{"compound": "CaMg2Sb2", "space_group": "P-3m1", "method": "r2SCAN+rVV10", "remark": "without LO-TO splitting", "highest optical phonon frequency at Γ [cm⁻¹]": 253}
{"compound": "Be1 Cd1 Ge2 P4", "space_group": "I-4", "system": "interstitial H atom", "method": "r2SCAN with HSE06 band edges", "0–0 transition energy for electron capture starting from charge state 0 [eV]": 0.96, "reorganization energy for electron capture by the q = 0 defect [eV]": 0.46, "average vibrational quantum for electron capture by a centre of charge 0 [meV]": 74, "classical NMP barrier (e⁻ capture, initial charge state 0) [eV]": 0.14, "peak photon energy emitted if electron capture by the 0 charge state is radiative [eV]": 0.50, "300 K emission peak width (FWHM) for capture of a CBM electron by the 0 charge state [eV]": 0.46}
{"compound": "Co2PtNi2", "space_group": "C2/m", "method": "hybrid DFT (HSE06)", "theoretical VBM–CBM gap [eV]": 0.0}
{"compound": "Ac1 Pu1 S4 Tl2", "space_group": "P2/m", "method": "r2SCAN+rVV10", "zz component of the Ac electric-field-gradient tensor in its principal axis system [×10²¹ V/m²]": 17.1, "EFG asymmetry parameter η at the Ac site": 0.48}